crystal	symmetry	system	method	electronic heat capacity coefficient γ [mJ/(mol K²)]
GaTi$_3$C	Pm$\bar{3}$m	-	PBEsol+DMFT	8.470
RhAl	Cmmm	-	PBEsol+DMFT	1.194
ZrCo$_2$Ge$_2$	I4/mmm	-	PBEsol+DMFT	9.945
Mn2IrAl2B2	Cmmm	on the lattice of Mn2CoAl2B2	PBEsol+DMFT	19.880